Calculated properties

Compound & Symmetry & Theory & Remark & Formation energy [eV per atom] & observed \\
\hline
Ag$_{10}$YCa & Pmmm, orthorhombic & r2SCAN meta-GGA & - & -0.12 & - \\
Nd$_3$FeO$_6$ & Cmc2$_1$, orthorhombic & HSE06 hybrid DFT & - & -3.08 & - \\
NbMo5PtAl & Pmm2 & PET-MAD-S 1.6 (machine-learned potential) & - & -0.27 & - \\
Au$_2$Pt$_5$Hf & I4/mmm, tetragonal & r2SCAN meta-GGA & - & -0.56 & - \\
Al$_4$Ag$_4$Ba$_3$ & Cmcm, orthorhombic & r2SCAN meta-GGA & - & -0.29 & - \\
Pt$_9$MgSb$_2$ & P4/mmm, tetragonal & r2SCAN meta-GGA & - & -0.34 & - \\
Ag$_2$Mo$_2$O$_7$ (silver dimolybdate) & P-1, triclinic & revPBE & it relaxed far from the starting structure & -1.42 & - \\
CuAgLi & P3m1, trigonal & DFT-LDA & - & 0.01 & - \\
CaAg4Ga2 & R-3m & r2SCAN meta-GGA & - & -0.16 & - \\
Na$_2$O (disodium oxide) & Fm-3m, cubic & vdW-DF2 & - & -1.55 & formation enthalpy -414.22 kJ/mol (298.15 K) \\
AuBa$_2$P$_3$ & P2$_1$/c, monoclinic & r²SCAN+rVV10 & - & -1.03 & - \\
AlGa$_2$Ca$_6$ & Immm, orthorhombic & r2SCAN meta-GGA & - & -0.31 & - \\
Mg$_2$PoS & I-42d, tetragonal & r²SCAN+rVV10 & - & -1.15 & - \\
Pd$_4$SbAs & Cmc2$_1$, orthorhombic & r2SCAN meta-GGA & - & -0.42 & - \\
Ga2TeSe & P-6m2 & DFT-LDA & - & -0.40 & - \\
BiMn2O5 & Pbam & HSE06 hybrid DFT & - & -1.61 & - \\
Al$_3$NP$_2$ & Imm2, orthorhombic & PBEsol+D3 & - & -0.78 & - \\
AgGaS2 & P3m1 & r2SCAN meta-GGA & - & -0.49 & AgGaS2 (I-42d): formation enthalpy -302.8 kJ/mol (298 K, EMF) \\
CdHgSBr & Cmmm, orthorhombic & revPBE+D3 & - & -0.25 & - \\
InBa$_3$B$_9$O$_{18}$ & P6$_3$/m, hexagonal & r2SCAN meta-GGA & - & -2.76 & - \\
Sr2YScAu4Zn4 & C2/m & r2SCAN meta-GGA & - & -0.67 & - \\
NiCoPt$_5$Fe$_3$ & Pm, monoclinic & PET-OMat-S (machine-learned potential) & - & -0.20 & - \\
InNiPdMg & F-43m, cubic & PET-OMat-S (machine-learned potential) & - & -0.41 & - \\
Ti3Cu2In3 & P-62m & DFT (PBEsol) & - & -0.17 & - \\